Measured properties

By experiment, one obtains for Br (solid) a heat of fusion of 0.05479 eV/atom.
Measurements on I (orthorhombic) yield a heat of fusion of 0.082 eV/atom.